First-principles data

Task: estimate the r2SCAN+rVV10 result for Ag2GaIO6 in R3.
Answer: calculated electronic band gap 0.52 eV

Q: What does HSE06 give for RbLuP2O7 in P21/c?
A: The calculated minimum direct energy gap is 6.96 eV and the calculated band gap in the presence of spin-orbit coupling is 6.84 eV.